DFT results

rhombohedral Sr2CuO2Cl (R-3m) | PBEsol | wavenumber of the lowest-lying optical phonon at the Brillouin zone centre (negative if imaginary): 58.12 cm-1 | orientationally averaged electronic relative permittivity εr,∞: 3.738 | average linear thermal expansion coefficient at room temperature: 11.71 ×10⁻⁶ K⁻¹ | average Grüneisen parameter at room temperature: 1.117 | constant-pressure heat capacity at room temperature: 132.84 J/(mol K) | S(298.15 K): 184.08 J/(mol K)
VPd (P4/mmm) | PBEsol | wavenumber of the lowest-lying optical phonon at the Brillouin zone centre (negative if imaginary): 171.1 cm-1 | average linear thermal expansion coefficient at room temperature: 9.377 ×10⁻⁶ K⁻¹ | average Grüneisen parameter at room temperature: 2.151 | constant-pressure heat capacity at room temperature: 48.82 J/(mol K) | S(298.15 K): 62.04 J/(mol K)
YBi2FeO6 (R3) | r2SCAN+U | lattice vibrational entropy at 50 K: 29 J/(mol K) | lattice vibrational entropy at 100 K: 78 J/(mol K) | lattice vibrational entropy at 200 K: 175 J/(mol K) | lattice vibrational entropy at 298 K: 252 J/(mol K) | lattice vibrational entropy at 600 K: 410 J/(mol K) | lattice vibrational entropy at 1000 K: 533 J/(mol K)
rhombohedral LuBiO3 (R3c) | r²SCAN | lattice vibrational entropy at 50 K: 16.5 J/(mol K) | lattice vibrational entropy at 100 K: 44.5 J/(mol K) | lattice vibrational entropy at 200 K: 94.5 J/(mol K) | lattice vibrational entropy at 298 K: 133.5 J/(mol K) | lattice vibrational entropy at 600 K: 213.0 J/(mol K) | lattice vibrational entropy at 1000 K: 274.5 J/(mol K)
rhombohedral SiO2 (R-3c) | r2SCAN, harmonic, at constant volume | r²SCAN-calculated harmonic lattice heat capacity Cv at 298 K: 43.8 J/(mol K) [expt.: SiO2 (amorphous, fused silica): heat capacity 43.8 J/(mol K) (293 K)]
orthorhombic Ni2CuIn (Pmmn) | r²SCAN | E_above_hull: 52 meV atom⁻¹ | cohesive energy: 3.96 eV per atom | DOS at EF: 0.44 per eV per atom | Sommerfeld parameter γ from the bare DOS at EF: 4.16 mJ/(mol K²) | calculated density: 9.51 g/cm3
rhombohedral LaSc2Zr (R3m) | r²SCAN | E_above_hull: 88 meV atom⁻¹ | cohesive energy: 4.34 eV per atom | DOS at EF: 1.07 per eV per atom | Sommerfeld parameter γ from the bare DOS at EF: 10.12 mJ/(mol K²) | calculated density: 4.95 g/cm3
orthorhombic Ca3Mn2CoRu3As6 (F222), fixed Ca3Mn2CoRu3P6 cell | PBEsol+DMFT | electronic specific heat coefficient: 33.30 mJ/(mol K²)
orthorhombic La2NiN (Cmcm) | a learned potential, harmonic, at constant volume, without any electrons' part, on a structure that the potential relaxed and DFT didn't | constant-volume heat capacity CV at 298 K (MLIP, harmonic approximation): 94.0 J/(mol K)
rhombohedral ScTi2Zn9 (R-3m) | r²SCAN | E_above_hull: 12 meV atom⁻¹ | cohesive energy: 2.49 eV per atom | DOS at EF: 0.33 per eV per atom | Sommerfeld parameter γ from the bare DOS at EF: 9.4 mJ/(mol K²) | calculated density: 6.66 g/cm3
orthorhombic HfTa2NbC4 (Pmmm) | PBEsol+DMFT | electronic specific heat coefficient: 6.584 mJ/(mol K²)
monoclinic Ti4Pt2Zn5 (P2/m) | r²SCAN | E_above_hull: 107 meV atom⁻¹ | cohesive energy: 3.86 eV per atom | DOS at EF: 0.50 per eV per atom | Sommerfeld parameter γ from the bare DOS at EF: 13.0 mJ/(mol K²) | calculated density: 8.84 g/cm3 | ΔHf (incl. SOC): -0.454 eV per atom
tetragonal LaIr2SnAs (P4/nmm) | r²SCAN | E_above_hull: 21 meV atom⁻¹ | cohesive energy: 5.68 eV per atom | DOS at EF: 0.33 per eV per atom | Sommerfeld parameter γ from the bare DOS at EF: 3.85 mJ/(mol K²) | calculated density: 11.62 g/cm3 | ΔHf (incl. SOC): -0.803 eV per atom
Ta5W4Fe (P4/mmm) | r²SCAN | E_above_hull: 23 meV atom⁻¹ | cohesive energy: 7.71 eV per atom | DOS at EF: 0.58 per eV per atom | Sommerfeld parameter γ from the bare DOS at EF: 13.6 mJ/(mol K²) | calculated density: 17.22 g/cm3 | ΔHf (incl. SOC): -0.082 eV per atom
monoclinic LaAlO3 (P21/m) | PBEsol | wavenumber of the lowest-lying optical phonon at the Brillouin zone centre (negative if imaginary): 98.94 cm-1 | average linear thermal expansion coefficient at room temperature: 6.553 ×10⁻⁶ K⁻¹ | average Grüneisen parameter at room temperature: 1.035 | constant-pressure heat capacity at room temperature: 95.00 J/(mol K) | S(298.15 K): 94.95 J/(mol K) [expt.: La2Al2O6 (R-3c): heat capacity 185.29 J/(mol K) (298 K); LaAlO3 (pseudocubic perovskite, R-3c): linear thermal expansion coefficient 10 10⁻⁶/K (single crystal)]
hexagonal Ru2B3 (P63/mmc) | r²SCAN | heat capacity per unit mass at room temperature: 0.366 J/g·K | Cel: 0.5 J/(mol K)